[DFT-PBEsol] ScGe2TaO6 in Fm-3m, no. 225: unit cell volume = 506.3 Å³, number of formula units Z = 4
[DFT (r2SCAN)] chalcopyrite ZnSnN2 in I-42d: unit cell volume (16 atoms) = 216.3 Å³, volume per atom = 13.52 Å³